DFT results

DFT-r2SCAN gives NaCrF6 (space group R-3, no. 148) (species: F2) a F2 release energy of 1.74 eV per molecule and a weight fraction released as F2 in the first step of 10.1 %.